1. MgNi₆ZnN₂ (Fm-3m): PBEsol temperature coefficient of the phonon-limited resistivity at 300 K 0.35 % per K
2. WH (P6₃/mmc): PBEsol temperature coefficient of the phonon-limited resistivity at 300 K 0.40 % per K
3. HfCuGe (I4/mmm): PBEsol temperature coefficient of the phonon-limited resistivity at 300 K 0.36 % per K
4. BaZnSi (P6₃/mmc): PBEsol temperature coefficient of the phonon-limited resistivity at 300 K 0.36 % per K
5. Ni₃N (P6₃22): PBEsol temperature coefficient of the phonon-limited resistivity at 300 K 0.39 % per K
6. Zr₂TlC MAX phase: PBEsol temperature coefficient of the phonon-limited resistivity at 300 K 0.39 % per K